DFT results

formula; space group; system; theory; plasma energy of the free electrons [eV]
PtMgBaK2; P4/nmm; -; r2SCAN, from the optical spectrum; 2.94
Na3SrNiGe; P4/nmm; -; r2SCAN, from the optical spectrum; 3.46
Li5Ni3N3; P-62m; -; r2SCAN+rVV10, from the optical spectrum; 5.14
ZrICl; P3m1; -; r2SCAN+rVV10, from the optical spectrum; 2.50
ZnCu2Sr; R-3m; wavelength: 633, thickness: 10; PBEsol, from the optical spectrum; 6.12
HfKSe2; R-3m; wavelength: 633, thickness: 10; r2SCAN, from the optical spectrum; 3.71
Sn4PbBa; P6/mmm; -; r2SCAN, from the optical spectrum; 6.07
Zn2F5; Immm; -; r2SCAN+rVV10, from the optical spectrum; 2.57
BaNaPo3; Cmcm; -; r2SCAN+rVV10, from the optical spectrum; 4.81
LiTe2; P-3m1; -; r2SCAN, from the optical spectrum; 5.89
Mg3B2; P6_3/mmc; wavelength: 830, thickness: 10; r2SCAN, from the optical spectrum; 5.22
SeIBr2; Imm2; -; r2SCAN+rVV10, from the optical spectrum; 3.64